First-principles data

Within DFT-r2SCAN, HgHf2 [I4/mmm] is found to have an intrinsic resistivity at 300 K of 51.3 micro-ohm cm.
Within r2SCAN+rVV10, thorium disilicide [P6/mmm] is found to have a density of 7.87 g/cm^3, a crystal binding energy relative to isolated atoms of 5.98 eV/atom and a density of states at the Fermi level of 0.43 per eV per atom. Experiment gives it a density of 7.78 g/cm³ (β, hexagonal, theoretical (X-ray) density).